[PET-MAD-S 1.6 (machine-learned potential)] orthorhombic V5Re6Si in Cmmm: cell volume = 328.6 Å³, number of formula units Z = 2, volume per atom = 13.69 Å³
[r²SCAN] rhombohedral BaCu4P10 in R3m: cell volume (hexagonal axes) = 857.2 Å³, number of atoms in the cell = 45
[GGA-PBE] monoclinic CaZrPd4P4 in C2/m: cell volume = 326.0 Å³, number of formula units Z = 2
[GGA-PBE] rock-salt KF: cell volume (Z = 4) = 159.3 Å³, volume per atom = 19.91 Å³